Density, by material and method

NO (P21/c): calculated: rev-vdW-DF2 1.855 g/cm³ | experiment: 1.46 g/cm³ (solid, 98 K, calculated from X-ray cell, X-ray diffraction); 1.556 g/cm³ (solid, 78 K)
beta-USi2: calculated: PBEsol 9.393 g/cm³; r2SCAN 8.77 g/cm³; PBE 9.04 g/cm³ | experiment: 9.25 g/cm³ (β, hexagonal, X-ray density); 9.3 g/cm³ (β, C32 type, from lattice constants)
NaCl-type SnSb: calculated: PBEsol 7.075 g/cm³; PBE 6.74 g/cm³; r2SCAN 6.91 g/cm³ | experiment: 6.94 g/cm³ (B1)
MgSO4·5H2O (P-1): calculated: r²SCAN+D3 1.99 g/cm³; r²SCAN+rVV10 2 g/cm³ | experiment: 1.93 g/cm³ (pentahydrite); 1.896 g/cm³ (pentahydrite)
RbC10 (Im-3): calculated: r2SCAN 2.64 g/cm³ | experiment: 2.66 g/cm³ (bcc, powder, X-ray Rietveld refinement)
Ca3Ga2N4 (C2/c): calculated: PBE 4.151 g/cm³; HSE06 4.27 g/cm³; r2SCAN 4.27 g/cm³ | experiment: 4.211 g/cm³ (α, monoclinic, X-ray density)
PuB2 (P6/mmm): calculated: r2SCAN 12.48 g/cm³ | experiment: 12.81 g/cm³ (X-ray)
sarrabusite (Pb5Cu(SeO3)4Cl4): calculated: r²SCAN+U 6.17 g/cm³; r2SCAN 6.17 g/cm³ | experiment: 6.011 g/cm³ (sarrabusite, monoclinic, calculated from X-ray cell)
umangite (Cu3Se2): calculated: PBEsol 6.867 g/cm³; PBE 6.483 g/cm³; r2SCAN 6.68 g/cm³ | experiment: 6.604 g/cm³ (umangite, tetragonal, 298 K, natural mineral); 6.59 g/cm³ (umangite, X-ray density)
huanzalaite (MgWO4): calculated: PBEsol 6.877 g/cm³; r2SCAN 6.89 g/cm³; PBE 6.666 g/cm³ | experiment: 6.89 g/cm³; 6.8 g/cm³ (monoclinic); 6841 kg/m³, or 6.841 g/cm³
alpha-Zn3(BO3)(PO4): calculated: r2SCAN 4.42 g/cm³; PBEsol 4.42 g/cm³ | experiment: 4.442 g/cm³ (monoclinic, calculated from X-ray cell)
kröhnkite-type Na2Mn(SO4)2·2H2O: calculated: r²SCAN+U 2.77 g/cm³ | experiment: 2.824 g/cm³ (pycnometry); 2.741 g/cm³ (directly measured density)
chalcopyrite AgInSe2 (I-42d): calculated: r2SCAN 5.63 g/cm³; HSE06 5.59 g/cm³; PBE 5.458 g/cm³ | experiment: 5.81 g/cm³ (chalcopyrite, X-ray)
EuNi12B6 (R-3m): calculated: PBE 7.82 g/cm³; r2SCAN 8.03 g/cm³ | experiment: 7.84 g/cm³ (SrNi12B6 type, calculated from unit cell, X-ray diffraction)
Be2GeO4 (R-3): calculated: r2SCAN 3.89 g/cm³; HSE06 3.9 g/cm³; r²SCAN+rVV10 3.91 g/cm³ | experiment: 3.868 g/cm³ (R-3)
α-OsP4: calculated: PBEsol 6.813 g/cm³; r²SCAN+rVV10 6.76 g/cm³; r2SCAN 6.72 g/cm³ | experiment: 6.78 g/cm³ (r (CdP4 type), 298 K, X-ray density)